According to r²SCAN, Ag2In2TeSe3 (C2) has a hole Fröhlich mass of 0.32 m₀ and a Frohlich mass (electron) of 0.063 m₀.
At the r²SCAN level, Rh4Zn3Sn (R-3m) shows an unscreened Drude plasma frequency ħω_p of 5.45 eV, a minimum unscreened ħω_p over polarizations of 5.33 eV, a lowest plasmon energy of 15.27 eV, a fraction of incident sunlight absorbed by an opaque specimen of 43 %, a daylight transmittance of a 10 nm film of 25 % and a width of the energy range where the principal components of Re ε differ in sign of 0.00 eV.
According to r2SCAN+rVV10, hexagonal Pd2Si (10-10) on cubic TbAs (100) has a W_sep of 1.74 J/m^2, a shortest interatomic distance across the interface of 2.45 Å and a V_CPD of 0.830 eV.
At the r2SCAN+U level, Zn10Ni3O16 (Cmce) shows a volume per atom of 10 Å³ per atom.
At the r²SCAN level, K2CdPb (Cmcm) shows an average self-force constant of K of 18 N/m, an average self-force constant of Cd of 50 N/m and an average self-force constant of Pb of 59 N/m.
According to GGA-PBEsol, BaYCu2Ge2 (P-3m1) has a basal-plane resistivity scaling figure of merit (ρ0λ) of 21.80 10⁻¹⁶ Ω m², a bulk resistivity × MFP, c direction of 29.77 10⁻¹⁶ Ω m², a Hill-averaged Poisson ratio of 0.249, a longitudinal wave speed cL in a polycrystal of 4.394 km s⁻¹, a shear sound speed (polycrystalline) of 2.541 km s⁻¹ and a Debye characteristic temperature from elastic data of 302.3 K.
At the r²SCAN level, SrNiPaS3 (Cmcm) shows an enthalpy of formation of -1.8 eV per atom.
At the r2SCAN+U level, CuZnCoF6 (C2/c) (at 300 K) shows a 100 × F_cubic/F_harmonic at classical thermal displacements of 21, a 100 × τ_4ph⁻¹/τ_total⁻¹ for heat-carrying modes of 7 and a coherence contribution to lattice thermal conductivity in percent of 19.
According to LC-ωPBE, a Br atom occupying a Cl lattice site in CsClF2 (C2/m) (1 of 8 replaced) has a theoretical width of the largest electronic gap close to EF of 11.34 eV and a theoretical energy of the lowest unoccupied state relative to the highest occupied state of 11.34 eV.
According to r2SCAN+rVV10 with HSE06 band edges, As vacancy in CdIn4As4S (R3m) (site 3a at 0 0 0.95, in the growth that favours it most) (remark: further charges may be stable) has a defect formation energy at the valence band maximum (q = +3) of 1.40 eV, a defect formation energy at the valence band maximum (q = +1) of 1.35 eV and a defect formation energy at the valence band maximum (q = 0) of 1.81 eV.
According to r2SCAN+U, TaVO4 (P2/c) has a magnetic moment per atom of 0.0 μB per atom.
According to rev-vdW-DF2, ZnYSn2 (I4/mmm) has a N(E) within ~0.2 eV of EF of 0.402 states/eV per atom and a mean Fermi speed of 8.193 10⁵ m/s.
According to r²SCAN, Ta2Co5ZnB2 (P4/mbm) has a theoretical electronic band gap of 0.0 eV.
At the HSE level, C7H12AgN5S3 (P-1) shows a theoretical electronic band gap of 4.6 eV.
At the r2SCAN and r2SCAN+rVV10 level, SiOF2 (Pnna) (remark: has imaginary modes) shows an electronic dielectric constant of 1.77, an optical index n of 1.33, an optical birefringence of 0.041, a R (below Eg) of 0.020, an electronic polarizability αe of 3.12 Å³ per formula unit and a highest polar longitudinal optical phonon frequency of 1178 cm-1.
At the GGA-PBEsol level, TaAu5 (C2/m) shows a volume per atom of 17 Å³ per atom.
At the HSE level, a vacancy on the O sublattice in Bi(HSeO3)(SeO3) (Cc) (Wyckoff position 4a (0.22, 0.33, 0.62)) shows a charge-state transition level (+2/+1) referenced to the VBM of 1.57 eV, a charge-state transition level (+2/+1) under the CBM of 3.31 eV, a charge-state transition level (+1/0) referenced to the VBM of 2.03 eV and a donor ionization energy (+1/0) of 2.85 eV.
At the r2SCAN+rVV10 level, GeTaTe4 (Cmc21) shows an enthalpy of formation of -0.2 eV per atom.
At the r²SCAN level, La3In2Al (P-3m1) (remark: metallic, and in good metals electrons carry most of the heat) shows a bulk/shear modulus ratio of 2.08, a P-wave velocity VP of 3.70 km s⁻¹, a transverse speed of sound of 2.00 km s⁻¹, an average sound speed v_avg of 2.23 km s⁻¹, a ΘD of 214 K and a minimum lattice thermal conductivity of 0.44 W/m-K.
According to r²SCAN, Ca2P2O7 (P21/c) has a hole effective mass along b of 6.2 m₀, a mh at 6° to [100] of 13 m₀ and a m* of holes at 6° from the normal to (001) of 41 m₀.
According to SevenNet-0+D3(BJ) (machine-learned potential), SrAgI2Br (C2) (remark: without LO-TO splitting) has a highest Γ-point phonon frequency of 142 cm-1.
According to r2SCAN+rVV10, K4CuAgSb2 (C2/m) has a modulus of elasticity in shear of 9.8 GPa, a Young's modulus of elasticity of 25.5 GPa, a Poisson's ratio ν of 0.30, a calculated density of 3.65 g cm⁻³, a modulus of hydrostatic compression of 20.8 GPa and an AU of 2.6.
According to r2SCAN+rVV10, Li3(NH3)12AsSe4 (I-43m) has a formation energy relative to the convex hull of 0.0 meV atom⁻¹, an atomisation energy per atom of 3.32 eV per atom and a calculated density of 1.90 g cm⁻³.
At the PET-OMat-S (machine-learned potential) level, TiIr (Cmcm) shows a minimum optical phonon frequency ω_min at the Γ point (imaginary modes negative) of 88.06 cm-1.